Task: estimate the HSE06 with independent particles, at long wavelengths result for Bi₈F₆Ti (space group P1, triclinic) (wavelength: 193).
Answer: n(0) (HSE06, IPA) 3.29 and static birefringence Δn (HSE06, IPA) 0.245